Computed values

Within HSE06, a Gd-on-Li substitution in ferroelectric TaLiO3 (remark: further charges may be stable; 4f levels left out) is found to have a transition level above valence band (+2/+1) of 4.76 eV and a transition level below conduction band (+2/+1) of 0.65 eV. Si on Ga's site next to a vacancy of In in CuAu-I ordered InGaAs2 (P-4m2) (an ordered alloy) was studied in HSE06 (remark: Si_Ga–v_In(-1) can rearrange into a lower defect; Si_Ga–v_In can rearrange into a lower defect), where its transition level above valence band (0/-1) equals 0.23 eV and its transition level below conduction band (0/-1) equals 0.40 eV. Within HSE06, interstitial C in SiC (P3m1) is found to have a transition level above valence band (+2/+1) of 0.72 eV, a transition level below conduction band (+2/+1) of 1.91 eV, a transition level above valence band (+1/0) of 1.50 eV, a transition level below conduction band (+1/0) of 1.13 eV, a transition level above valence band (0/-1) of 2.46 eV and a transition level below conduction band (0/-1) of 0.18 eV. A Li-on-Zn substitution in ordered ZnSnAs0.5P1.5 (C2) was studied in HSE06, where its transition level above valence band (0/-1) equals 0.02 eV and its transition level below conduction band (0/-1) equals 1.37 eV. F on O's site next to a vacancy of O in alpha-quartz GeO2 (P3121) was studied in r2SCAN (remark: F_O–v_O(+3) may not be converged), where its transition level above valence band (+3/+1) equals 1.24 eV. A missing S atom in scandium sulfide Sc2S3 (C2/m) (Wyck. 4i, x/a = 0.26, y/b = 0, z/c = 0.76) was studied in DD-RSH-CAM (remark: further charges may be stable), where its transition level above valence band (+2/+1) equals 2.23 eV, its transition level below conduction band (+2/+1) equals 0.06 eV, its transition level above valence band (+1/0) equals 2.27 eV and its transition level below conduction band (+1/0) equals 0.01 eV. Within HSE06, an Al-on-Ge substitution in CdCu2GeSeS3 (Cm) is found to have a transition level above valence band (0/-1) of 0.07 eV and a transition level below conduction band (0/-1) of 1.34 eV. Within DD-RSH-CAM, interstitial H in ordered Mg0.5Cd0.5Te (R3m) is found to have a transition level above valence band (+1/-1) of 1.42 eV and a transition level below conduction band (+1/-1) of 1.34 eV.